When Ba2SeTe (R3m) is calculated with PET-OMat-S (machine-learned potential), the E − E(R-3m) is 79.92 meV/atom.